{"compound": "Sr3GeO5", "space_group": "I4cm", "method": "the Bethe-Salpeter equation (on r2SCAN's bands, from G0W0's gap)", "computed energy of the lowest optically active exciton (with E_g from G0W0) [eV]": 4.96}